First-principles data

PbIF (space group P4/nmm); r²SCAN and r²SCAN+rVV10; electronic contribution to the dielectric constant: 5.47; ε_0 − ε_∞: 36.8; refractive index: 2.34; optical anisotropy Δn: 0.371; normal-incidence reflectance below the band gap: 0.161; clamped-ion polarisability: 11.3 Å³ per formula unit
orthorhombic bismuthyl nitrate (space group Aem2, No. 39); r²SCAN and r²SCAN+rVV10; low-frequency dielectric constant: 18
tetragonal La2MnZnAs2Se2 (space group P-4m2, No. 115); PBEsol+DMFT (remark: not the ground state); max. long-lived d moment (PM state): 4.417 μB; largest instantaneous d-shell magnetic moment: 4.495 μB
monoclinic Ti2TaWAl8 (space group Pm, No. 6); r²SCAN; V/N: 16 Å³ per atom
orthorhombic Ca3MgIn (110) surface (space group Cmcm, No. 63), Ca termination above Mg, Ca and In; r²SCAN; surface energy: 0.7 J m-2
cubic MnCr2Se4 (space group Fd-3m, No. 227); r²SCAN; formation energy from the elements: -0.9 eV atom⁻¹
monoclinic Cs2Rb3Br5 (space group C2/m, No. 12), O atom occupying a Br lattice site, 4i site at (0.21, 0, 0.3); r²SCAN+rVV10 with HSE06 band edges; zero-phonon line (ZPL) for hole capture at q = -1: 3.25 eV; reorganisation energy λ for hole capture by a centre of charge -1: 1.03 eV; average phonon energy for hole capture in charge state -1: 11 meV; lower limit on the Huang–Rhys factor for hole capture by a center of charge -1: 97.1; classical barrier for nonradiative hole capture in charge state -1: 1.20 eV; emission peak energy for radiative hole capture in charge state -1: 2.23 eV
monoclinic C10H7ClN2O2 (space group P21, No. 4); r²SCAN+rVV10; distance to the convex hull: 319 meV atom⁻¹; crystal binding energy relative to isolated atoms: 5.16 eV atom⁻¹; crystal density: 1.67 g cm⁻³
rhombohedral SrNi3(CO3)4 (space group R32, No. 155); r²SCAN+U; distance to the convex hull: 37 meV atom⁻¹; crystal density: 4.07 g cm⁻³
monoclinic KCeGaS4 (space group P21/m, No. 11); r²SCAN+rVV10; hole effective mass along [010]: 0.26 m₀; a-axis hole mass m_h,a: 1.2 m₀; m_h* (⊥ ab plane): 5.8 m₀
monoclinic KBSe4 (space group C2/c, No. 15); r²SCAN+rVV10; theoretical band-gap energy: 1.4 eV
orthorhombic YHfFe10 (space group Pmmm, No. 47); r²SCAN; Y 4d orbital occupancy per atom: 2.3; yttrium 4d band centre (filled states only, Fermi level at zero): -2.19 eV; Hf 5d orbital occupancy per atom: 3.0; hafnium 5d band centre (filled states only, Fermi level at zero): -2.43 eV; Fe 3d orbital occupancy per atom: 6.8; iron 3d band centre (filled states only, Fermi level at zero): -2.40 eV
hexagonal YCuSn (space group P63mc, No. 186), in the unit cell of YAuSn; SevenNet-l3i5 (machine-learned potential); lowest Γ-point phonon frequency excluding acoustic modes (imaginary reported as negative): 77.02 cm⁻¹
hexagonal Ta4CN3 (space group P63/mmc, No. 194), compare: mixture; LDA; V_0 (LDA): 10.50 Å³ per atom; LDA formation energy: -1.308 eV atom⁻¹
HfNb3Zn8 (space group P3m1); r²SCAN; density of states at the Fermi level with spin-orbit coupling: 0.49 per eV per atom; atomisation energy per atom including spin-orbit effects: 3.30 eV atom⁻¹
tetragonal Hf3Re2Zn (space group P4/mmm, No. 123); r²SCAN; density of states at the Fermi level with spin-orbit coupling: 0.58 per eV per atom
trigonal CaZrSO6 (space group P312, No. 149); r²SCAN (remark: doubtful); m_h* (harmonic average over directions): 3.701 m₀
orthorhombic Mg3InSn2 (space group Cmmm, No. 65); r²SCAN; compression modulus: 50 GPa
monoclinic HfZrTiNi3PdAs4 (space group Pm, No. 6), free holes; HSE06+SOC; 300 K Seebeck coefficient when doped to 1e+18 carriers per cubic centimeter: -5 μV/K; 300 K Seebeck coefficient when doped to 1e+19 carriers per cubic centimeter: -4 μV/K; 300 K Seebeck coefficient when doped to 1e+20 carriers per cubic centimeter: 2 μV/K; 300 K Seebeck coefficient when doped to 1e+21 carriers per cubic centimeter: 24 μV/K
LaAsO3 (space group R3m); LDA; compression modulus: 48 GPa
monoclinic MgGa2SnN4 (space group Pc, No. 7); r²SCAN; net magnetization: 0.0 μ_B/atom
CsGaS2-mC16 (space group C2/c), (010) surface; r²SCAN; valence band maximum below the vacuum level: 4.9 eV
rhombohedral KCuCl2 (space group R-3m, No. 166); r²SCAN+rVV10; distance to the convex hull: 110 meV atom⁻¹; crystal binding energy relative to isolated atoms: 3.28 eV atom⁻¹; crystal density: 2.13 g cm⁻³
tetragonal PdPt9In2 (space group P4/mmm, No. 123); r²SCAN; R(450 nm): 58 %; R(550 nm): 66 %; R(633 nm): 68 %; R(650 nm): 68 %
Y2BiPuO8 (space group Cmmm); r²SCAN; distance to the convex hull: 120 meV atom⁻¹; crystal binding energy relative to isolated atoms: 5.78 eV atom⁻¹; crystal density: 6.98 g cm⁻³; E_form (SOC): -2.750 eV atom⁻¹
trigonal La2Pd6Zn (space group P-3m1, No. 164); r²SCAN; λ: 0.16; share of the total EPC constant due to the three lowest-frequency phonon branches: 20 %; superconducting transition temperature: 0.00 K; anisotropic superconducting transition temperature: 0.00 K; electronic heat capacity coefficient renormalised by electron-phonon coupling: 6.4 mJ/(K² mol of formula units); N(E_F) for both spins: 0.26 per eV per atom
InCrCl2F (space group P4/mmm); r²SCAN+U shifted to the HSE06 gap; static refractive index n(0): 2.12; electronic contribution to the dielectric constant: 4.48; refractive index at a wavelength of 589 nm: 2.27; long-wavelength refractive-index anisotropy: 0.108; birefringence value (Δn) at λ = 589 nm: 0.186; direct-transition absorption onset at α = 1 × 10⁴ cm⁻¹: 2.44 eV
Ra3P6O6N8 (space group P-3); r²SCAN; distance to the convex hull: 0.0 meV atom⁻¹; crystal binding energy relative to isolated atoms: 5.24 eV atom⁻¹; crystal density: 5.65 g cm⁻³; E_form (SOC): -1.755 eV atom⁻¹
stibiotantalite (TaSbO4), (001) slab; r²SCAN+rVV10; surface energy: 0.8 J m-2
Fm-3m Al(111) on Cmc21 Cs2S3(010), fit 4; r²SCAN+rVV10 with HSE06 band edges (remark: this method failed a lab check: a barrier's change between two metals on one substrate); n-SBH: 1.35 eV; p-SBH: 1.06 eV
hexagonal SrPd2Ge (space group P63/mmc, No. 194); r²SCAN; unscreened Drude plasma frequency ħω_p: 6.11 eV; minimum unscreened ħω_p over polarizations: 2.35 eV; ħω of the lowest plasmon: 10.88 eV; Q_LSP (−ε′/ε″) at 633 nm: 0.61; solar absorptance α_s (opaque): 37 %; light transmittance τ_v of a 10 nm layer: 49 %
tetragonal Ca12Fe8Zr8GeSi3O48 (space group I-4, No. 82); r²SCAN+U; compression modulus: 126 GPa